{"formula": "MnPdGa", "sg": "P6_3/mmc", "xc": "r²SCAN", "shear modulus μ [GPa]": 48, "Young modulus [GPa]": 129}
{"formula": "FrFeF6", "sg": "R-3m", "xc": "r²SCAN", "wavenumber of the lowest-lying optical phonon at the Brillouin zone centre (negative if imaginary) [1/cm]": -36.17}